Simulation summary

Q: What does HSE06+D3 give for CoPt3 (Pm-3m)?
A: The conventional cell volume (4 atoms) is 56.24 Å³.

Q: What does MACE-MPA-0 (machine-learned potential) give for Fe2PtCo9 (No. 123)?
A: The unit cell volume is 139.3 Å³ and the number of formula units Z is 1.